Calculated properties

| Formula | Space group | Functional | Remark | Relative energy vs. R-3 ordering [meV per atom] |
|---|---|---|---|---|
| Ag1 Au1 F6 | P-3, trigonal | HSE | doubtful: it includes the strain energy of another functional's geometry | 111.1 |